DFT results

[r²SCAN with HSE06 band edges] K₂TiO₃ (potassium metatitanate) in Cmcm, Ga-on-Ti substitution: (0/−) acceptor level above the valence band = 1.98 eV, (0/−) acceptor level below the conduction band = 3.21 eV
[r²SCAN0] FrLiWO4 in I-4, Cd substituting for Li, 1 in 4: calculated widest band gap in the vicinity of the Fermi level = 4.636 eV, calculated HOMO-LUMO gap = 1.597 eV, total magnetic moment per cell = 1 Bohr magnetons, largest on-site spin moment = 0.296 Bohr magnetons
[r²SCAN] Ag2 Ga1 In1 Sc4 in R3̄m: C11 = 147 GPa, C12 = 62.5 GPa, C13 = 45.4 GPa, C33 = 164 GPa, C44 = 33.8 GPa, C14 = -10.0 GPa
[HSE06] AlN (aluminum nitride), vacancy on the Al sublattice: emission FWHM at room temperature for electron capture in charge state -2 = 0.60 eV
[r²SCAN+rVV10] ZnO-In₂O₃-WO₃ glass (molar ratio 59.2:18.3:22.5) (remark: a learned potential made the glass): harmonic specific heat at 100 K = 0.187 J/g·K, harmonic specific heat at 150 K = 0.261 J/g·K, harmonic specific heat at 200 K = 0.316 J/g·K, harmonic specific heat at 250 K = 0.356 J/g·K, harmonic specific heat at room temperature = 0.386 J/g·K, harmonic specific heat at 400 K = 0.424 J/g·K
[r²SCAN with HSE06 band edges] PdSe (palladium(II) selenide) in P4₂/mbc, interstitial Pd, in the growth regime where the defect forms most readily (remark: further charges may be stable): E_form (E_F at midgap) = 1.20 eV
[BEEF-vdW] Co1 Mo1 Ta2 in P4/mmm: mean atomic volume = 15.7 Å3/atom
[HSE06+BSE] C5FeO5 in C2/c, at 2 GPa: spectral position of the lowest-energy bright exciton = 2.609 eV